{"formula": "Pnma ScAlO3(100) on Pm-3m BaSnO3(110)", "xc": "r²SCAN+rVV10", "work of separation [J/m²]": 2.15, "shortest distance across [Å]": 1.79, "interface dipole [eV]": 0.648}
{"formula": "monoclinic Na3 Pa1 S6 Ti2", "sg": "C2/m", "xc": "DFT (r2SCAN)", "band centre from the valence band top (filled shells, S 3p) [eV]": -3.84}
{"formula": "tetragonal Ag1 Au2 La2", "sg": "P4/mbm", "xc": "DFT (r2SCAN)", "unscreened plasma energy of free electrons [eV]": 3.91, "least unscreened plasma energy over polarisations [eV]": 3.69, "lowest plasmon [eV]": 11.19, "plasmonic quality −ε1/ε2 at 633 nm": 0.71, "sunlight absorbed by an opaque piece [%]": 38, "daylight through a 10 nm film [%]": 45}
{"formula": "monoclinic C8H6N2O", "sg": "P2_1/c", "xc": "r²SCAN+rVV10", "nearest neighbours (H–N) [Å]": 1.03, "nearest neighbours (C–H) [Å]": 1.08, "nearest neighbours (C–O) [Å]": 1.24, "nearest neighbours (C–N) [Å]": 1.30, "nearest neighbours (C–C) [Å]": 1.38}
{"formula": "InP/In0.625Al0.375As0.6875P0.3125 on InP(001)", "xc": "HSE06 with spin–orbit coupling", "electron barrier from the first layer into the second [eV]": 0.180, "hole barrier from the first layer into the second [eV]": -0.159, "calculated first layer's gap [eV]": 1.384, "calculated second layer's gap [eV]": 1.405}
{"formula": "P63/mmc BaNiO3(10-10) on P42/mnm TiO2(101)", "xc": "r²SCAN+rVV10 with HSE06 band edges", "valence offset (film less substrate) [eV]": 0.0962, "conduction offset (film less substrate) [eV]": -0.0815}
{"formula": "ZrNbV4", "sg": "Cm", "xc": "PET-OMAD-S (machine-learned potential)", "bulk modulus [GPa]": 144}
{"formula": "monoclinic F6 Li1 Na2 Sc1", "sg": "P2_1/c", "xc": "DFT (r2SCAN)", "nearest neighbours (Sc–F) [Å]": 2.01, "nearest neighbours (Li–F) [Å]": 2.03, "nearest neighbours (Na–F) [Å]": 2.27}
{"formula": "calcite-type VBO3", "case": "absolute temperature 300 K", "xc": "r²SCAN+U", "cubic forces at classical thermal displacements percent of harmonic": 12, "four phonon percent of heat carrying phonons scattering": 3, "tunnelling percent of conductivity": 1}
{"formula": "Rb3CuCl4", "sg": "Pmn21", "xc": "r²SCAN+rVV10", "energy above hull [meV/atom]": 94, "cohesive energy [eV/atom]": 3.27, "density [g/cm³]": 2.70}
{"formula": "monoclinic Ag2 Br1 Cl1 F1", "sg": "C2/m", "xc": "r²SCAN+rVV10", "resistivity times mean free path along worst axis [×10⁻¹⁶ Ω m²]": 196, "spin polarisation of current [%]": -98}
{"formula": "tetragonal Mg2 N3 Nb1", "sg": "I4/m", "xc": "DFT (r2SCAN)", "remark": "without LO-TO splitting", "highest zone-center phonon [cm-1]": 951}
{"formula": "tetragonal Ca1 Cu1 F1 S1", "sg": "P4/nmm", "case": "V_S defect", "xc": "DD-RSH-CAM", "transition level above valence band (-1/-2) [eV]": 3.58, "transition level below conduction band (-1/-2) [eV]": 0.24}
{"formula": "trigonal Mn3 Se2 Te4 Zn3", "sg": "P3m1", "xc": "SevenNet-0 (machine-learned potential)", "remark": "without LO-TO splitting", "highest zone-center phonon [cm-1]": 226}
{"formula": "monoclinic Cr2 Mg1 Se4", "sg": "C2/m", "xc": "DFT (r2SCAN)", "formation energy [eV/atom]": -1.02}
{"formula": "tetragonal In1 Lu2 O1 Zr1", "sg": "P4/mmm", "xc": "hybrid DFT (HSE06)", "density of states within about 0.2 eV of the Fermi level [states/eV per atom]": 0.521}